Computed values

r²SCAN gives La2SbS5 (Pbam) a mean La Bader volume of 20.2 Å³, a mean Sb Bader volume of 17.7 Å³ and a mean S Bader volume of 25.2 Å³.
r²SCAN gives La3Au8In3 (Immm) a first-neighbor distance r(Au–Au) of 2.72 Å, a nearest-neighbour bond length d(Au–In) of 2.75 Å and a nearest-neighbour bond length d(La–Au) of 3.24 Å.
r2SCAN+U gives Bi2FeSnO6 (P21/c) (at 300 K) an a-axis lattice thermal conductivity of 1.8 W/(m K), a LTC along the b-axis of 1.6 W/(m K) and a lattice thermal conductivity along the c axis of 1.9 W/(m K).
r2SCAN+rVV10 predicts that trigonal W3MoSe2S6 (P3m1) (temperature: 300 K) has an a-axis lattice thermal conductivity of 130 W/(m K), a LTC along the b-axis of 130 W/(m K) and a lattice thermal conductivity along the c axis of 0.85 W/(m K).
DFT-LDA gives tetragonal Co4Ga (I4/m) (biaxial ε_∥ = -3.6%, (001) plane) a DOS within ~0.2 eV of E_F of 1.382 states/eV per atom, a spin polarization near the Fermi level of -52.38 %, a largest local magnetic moment (spin contribution) of 1.176 μ_B, a magnetocrystalline anisotropy per atom (positive favours an easy axis over an easy plane) of 0.105 meV per atom, a MAE density (easy axis if positive) of 1.668 MJ/m³ and an orbital magnetic moment of the most magnetic element of 0.057 μ_B.
r2SCAN+rVV10 gives tetragonal CsEu2Cl5 (I4/mcm) a μ_0M_s of 0.71 T.
r2SCAN+rVV10 shifted to the HSE06 gap gives rhombohedral RbCuCl2 (R-3m) an index of refraction at 589 nm for light polarized perpendicular to the c-axis of 1.49 and a refractive index n_c at 589 nm of 1.57.
r²SCAN gives cubic NiIrP (F-43m) an ε_2^inter(3 eV) of 12 and an ε_2^inter(5 eV) of 11.
r2SCAN+rVV10 gives Pm-3m FeNi3(111) on P63/mmc Mg(0001) an interface separation energy of 2.72 J/m2, a shortest interfacial contact distance of 2.49 Å and a contact potential difference Φ(film) − Φ(substrate) of 1.36 eV.
HSE06 + SOC predicts that holes in monoclinic BiP5 (P2_1/m) has a thermopower S with 1e+18 carriers/cm³ at 900 K of -7 μV K⁻¹, a thermopower S with 1e+19 carriers/cm³ at 900 K of -3 μV K⁻¹, a thermopower S with 1e+20 carriers/cm³ at 900 K of 34 μV K⁻¹ and a thermopower S with 1e+21 carriers/cm³ at 900 K of 51 μV K⁻¹.
HSE06 + SOC predicts that electron carriers in Ruddlesden–Popper Ba3Zr2O7 has a thermopower S with 1e+18 carriers/cm³ at 300 K of -477 μV K⁻¹, a thermopower S with 1e+19 carriers/cm³ at 300 K of -279 μV K⁻¹, a thermopower S with 1e+20 carriers/cm³ at 300 K of -96 μV K⁻¹ and a thermopower S with 1e+21 carriers/cm³ at 300 K of -32 μV K⁻¹.
HSE predicts that O replacing N in L-Mg2NF has a (+1/0) CTL above the VBM of 3.56 eV and a (+1/0) CTL below the CBM of 0.04 eV.
r²SCAN gives monoclinic Ba2CuGa (P2_1/m) a plasma frequency ω_p of 1.86 eV, a r.m.s. Fermi speed of 2.76 ×10⁵ m/s, a ρ_0λ product of 42.9 ×10⁻¹⁶ Ω m², a lowest Drude plasma frequency of 1.34 eV, a largest principal value of ω_p of 2.26 eV and a best-axis ρλ of 30.4 ×10⁻¹⁶ Ω m².
GLLB-SC predicts that Ca2HgF6 (Immm) (-2.4% biaxial strain in the (001) plane) has a calculated energy gap of 5.79 eV.
r2SCAN+rVV10 predicts that fcc Pt(111) on top of trigonal SiO2(01-11) (remark: this method failed a lab check: work of separation) has an interface separation energy of 1.13 J/m2.
r²SCAN predicts that monoclinic Y4RhBi (P2_1/m) has a shear modulus of elasticity of 24.4 GPa, a Young's modulus of 63.5 GPa, a Poisson's coefficient ν of 0.30, a mass density of 6.54 g cm⁻³ and a bulk modulus of 52.3 GPa.
r²SCAN predicts that γ-copper(I) bromide has a mean Cu Bader volume of 15.6 Å³ and a mean Br Bader volume of 29.6 Å³.
r2SCAN with HSE06 band edges gives Mg replacing Ga in cubic Ga3AlN4 (P-43m) (growth conditions most conducive to defect formation) (remark: further charges may be stable) a defect formation energy of the 0 charge state for E_F at the valence band edge of 2.12 eV and a defect formation energy of the -1 charge state for E_F at the valence band edge of 2.78 eV.
r²SCAN predicts that rhombohedral Sc2BiSe (R3m) has an ε_2^inter(0.5 eV) of 3.1, an ε_2^inter(0.75 eV) of 12, an ε_2^inter(1 eV) of 15, an ε_2^inter(1.25 eV) of 23, an ε_2^inter(1.5 eV) of 21 and an ε_2^inter(2 eV) of 17.
r2SCAN+U gives monoclinic Sr2HfMoO6 (P2_1/c) an atomic volume of 13.3 A^3/atom.
HSE gives orthorhombic NiFeSnO4 (Imma) a calculated energy gap of 1.63 eV.
r²SCAN predicts that orthorhombic Ta6Mo5Au (Immm) has a DOS at E_F with SOC of 0.48 per eV per atom.
r2SCAN+DMFT at 600 K with a fixed double counting gives trigonal Co15Ni2Pd (P-31m) a proportion of states on the magnetic ions at the poorer edge of the DMFT band gap, defined as 0 if the gap is absent or set by a broad band of 0.00 %.
BEEF-vdW predicts that rhombohedral Al2AsSb (0 1 0) (R-3m) (slab thickness = 3.8 Å) (remark: doubtful: it includes the strain energy of another functional's geometry) has a surface energy of 0.40 J/m2.